Calculated properties

| crystal | symmetry | method | remark | result |
|---|---|---|---|---|
| La5YN6 | C2/m | r²SCAN+SOC | The undoped crystal's own electrons and holes change the coefficient by 10 μV/K or more up to 10¹⁸ per cm³ at 300 K, up to 10²⁰ at 600 K and up to 10²⁰ at 900 K, and the second set's often at heavier doping and lower temperature too. Those values, of which some even have their sign reversed, hang on the gap, and on giving electrons and holes the same relaxation time. r2SCAN usually makes a gap too narrow. HSE06 gives these bands a gap of 0.74 eV | undoped Seebeck coefficient along the best-conducting direction at 300 K -54 μV/K; undoped Seebeck coefficient along the best-conducting direction at 600 K -41 μV/K; undoped Seebeck coefficient along the best-conducting direction at 900 K -43 μV/K; undoped Seebeck coefficient along the second-best conducting direction at 300 K -376 μV/K; undoped Seebeck coefficient along the second-best conducting direction at 600 K -205 μV/K; undoped Seebeck coefficient along the second-best conducting direction at 900 K -160 μV/K |
| black As | - | r²SCAN+SOC | The undoped crystal's own electrons and holes change the coefficient by 10 μV/K or more up to 10¹⁹ per cm³ at 300 K, up to 10¹⁹ at 600 K and up to 10²⁰ at 900 K, and the second set's often at heavier doping and lower temperature too. Those values, of which some even have their sign reversed, hang on the gap, and on giving electrons and holes the same relaxation time. r2SCAN usually makes a gap too narrow. HSE06 gives these bands a gap of 0.28 eV | Seebeck coefficient along c at zero doping and T = 300 K 25 μV/K; Seebeck coefficient along c at zero doping and T = 600 K 31 μV/K; Seebeck coefficient along c at zero doping and T = 900 K 32 μV/K |